Calculated properties

We ran HSE06 on Nb3Ru (P4/mmm) and found that its unit cell volume is 66.58 Å³ and its number of formula units Z is 1. When InIrTeS3 (P3m1, #156) is calculated with r²SCAN+rVV10, the unit cell volume is 137.0 Å³ and the number of atoms in the cell is 6. We ran HSE06 on AgSbSe (C2/m) and found that its conventional cell volume (Z = 4) is 322.4 Å³. When LaRe2SiC (Cmcm, #63) is calculated with PBE, the conventional cell volume (Z = 4) is 333.3 Å³. We ran PBE on Ca3LaSn2 (P-3m1, #164) and found that its volume of the conventional unit cell is 187.0 Å³ and its number of atoms in the cell is 6. When AgTeSe3 (C2/m, #12) is calculated with r²SCAN+rVV10, the conventional cell volume (Z = 4) is 508.8 Å³. We ran r2SCAN on LaPd2Sb2 (P4/nmm, #129) and found that its unit cell volume is 229.7 Å³ and its number of formula units Z is 2. We ran r2SCAN on FrWCl7 (P-1, #2) and found that its volume of the unit cell (72 atoms) is 2178 Å³.